Simulation summary

| Compound | Space group | Functional | Result |
|---|---|---|---|
| Pb3ZnTe4 | P-43m | DFT-HSE06 | cell volume 341.8 Å³; number of atoms in the cell 8 |
| C8H16CuF6N4O4V | P2/c | r2SCAN+rVV10 | cell volume 776.8 Å³; number of atoms in the cell 80 |
| C6H10F6N2Si | P2/c | r2SCAN+rVV10 | cell volume 450.0 Å³; number of atoms in the cell 50 |
| MoWO6 | Pca2_1 | r2SCAN+U | cell volume 431.4 Å³; number of formula units Z 4 |
| Bi5Te4Se2Cl2 | R-3m | r2SCAN+rVV10 | cell volume (hexagonal axes) 1266 Å³; number of atoms in the cell 39 |
| ZnB4P4 | R3m | DFT-r2SCAN | cell volume (hexagonal axes) 335.6 Å³; number of atoms in the cell 27 |
| CsSnBiBr6 | P312 | DFT-PBEsol | cell volume (9 atoms) 384.8 Å³; volume per atom 42.76 Å³ |
| PbSnSe4 | P4122 | DFT-r2SCAN | cell volume (Z = 4) 686.4 Å³ |
| WRu2Pt | Amm2 | PET-OMat-S (machine-learned potential) | cell volume 236.9 Å³; number of formula units Z 4 |
| Rb2KTlBr4 | P2/m | r2SCAN+rVV10 | cell volume 302.1 Å³; number of formula units Z 1 |
| Ca2WAl | Cmcm | DFT-r2SCAN | cell volume 4702 Å³; number of atoms in the cell 160 |
| HgZnAsO4 | C2/m | r2SCAN+rVV10 | cell volume 446.6 Å³; number of formula units Z 4 |
| Ni7Mo | P-6m2 | PET-OMat-S (machine-learned potential) | cell volume (Z = 1) 90.38 Å³ |
| SiSn | Pmma | DFT-PBE | cell volume (4 atoms) 110.7 Å³ |
| TiZrGe | Cmcm | DFT-PBEsol | cell volume (12 atoms) 214.4 Å³ |
| hcp Ag | P63/mmc | optB88-vdW | cell volume 35.13 Å³; number of atoms in the cell 2 |
| Mg5SrSbAs3 | P3m1 | r2SCAN+rVV10 | cell volume 241.0 Å³; number of atoms in the cell 10 |
| AlSiTe3 | P-31m | DFT-r2SCAN | cell volume 306.3 Å³; number of formula units Z 2 |
| actinium phosphide | Fm-3m | r2SCAN+rVV10 | cell volume 249.0 Å³; number of atoms in the cell 8 |
| Hf2CsN3 | Cmc2_1 | DFT-r2SCAN | cell volume 438.0 Å³; number of atoms in the cell 24 |
| CdZn3O4 | Cm | MACE-MPA-0 (machine-learned potential) | cell volume (32 atoms) 430.5 Å³; volume per atom 13.45 Å³ |
| Bi2Na | Fd-3m | PET-OMAD-S (machine-learned potential) | cell volume (Z = 8) 795.1 Å³ |
| Ag4Au4Pd | I4/mmm | PET-MAD-S 1.6 (machine-learned potential) | cell volume (Z = 2) 311.4 Å³; volume per atom 17.30 Å³ |
| C7H2N4O4 | P2_1/c | r2SCAN+rVV10 | cell volume (68 atoms) 764.3 Å³; volume per atom 11.24 Å³ |